Calculated properties

Formula  Symmetry  System  Method  Remark  Result
NiMnAsO₆  P-31c  -  r2SCAN+U  -  field gradient Vzz (O) -7.39 ×10²¹ V/m²; field gradient's asymmetry (O) 0.75; quadrupole coupling size (O) 4.58 MHz; highest NQR line (O) 1.26 MHz
RuBe3  I4mm  -  DFT-r2SCAN  -  volume 9.3 Å³/atom
CaLaMg₄  Imm2  on the lattice of CaLaIn4  vdW-DF-C09  -  calculated band gap 0.00 eV
Mo(110)/thortveitite-type Y₂Si₂O₇(110) interface  -  -  r2SCAN+rVV10  this method failed a lab check: a work of adhesion's change between two substrates  work of separation 1.24 J/m²; work of adhesion (at most twice the metal's surface energy) 1.24 J/m²; contact angle 129 degrees